Simulation summary

* SrEuF4 [#123]: r²SCAN distance to the convex hull 1 meV per atom, crystal binding energy relative to isolated atoms 5.41 eV per atom, ρ 5.37 g/cm^3
* AlN [F-43m]: r²SCAN ε_inf 4.26, lowest optical phonon frequency at Γ 664 cm⁻¹, highest Γ-point phonon frequency including LO–TO splitting 911 cm⁻¹, mean wavenumber of the polar vibrational modes 664 cm⁻¹ [observed: electronic permittivity 4.2 (zinc blende)]
* Sr2Ag2Zn15 [#166]: r²SCAN average QTAIM charge of Sr 1.32 e, average QTAIM charge of Ag -0.33 e, average QTAIM charge of Zn -0.13 e
* YAuSe2 [Pmn21]: r²SCAN+rVV10 frequency of the highest phonon mode 239 cm⁻¹, maximum longitudinal phonon frequency at the Gamma point 239 cm⁻¹, arithmetic mean of the phonon frequencies 120 cm⁻¹, Debye temperature from the mean phonon frequency 229 K, maximum phonon gap width Δω_max 8 cm⁻¹, ZPE 22.2 meV per atom